{"formula": "MgSc₂SnN₄", "sg": "I4̄2m", "xc": "HSE12s", "remark": "without LO-TO splitting", "top optical phonon [cm-1]": 673}
{"formula": "Ca₆Pb₂NF", "sg": "Fm3̄m", "xc": "hybrid DFT (HSE06)", "computed least direct gap [eV]": 0.64, "computed band gap with spin-orbit coupling [eV]": 0.28, "computed least direct gap with spin-orbit coupling [eV]": 0.28}
{"formula": "rhombohedral boron(011̄2)/cubic calcium oxide (100) interface", "xc": "r²SCAN+rVV10", "work of separation [J/m²]": 1.83, "shortest distance across [Å]": 1.51, "interface dipole [eV]": 3.51}
{"formula": "MnPd₅Au₂", "sg": "I4/mmm", "xc": "DFT (r2SCAN)", "mean Bader basin volume (Mn) [Å³]": 10.9, "mean Bader basin volume (Pd) [Å³]": 15.5, "mean Bader basin volume (Au) [Å³]": 17.9}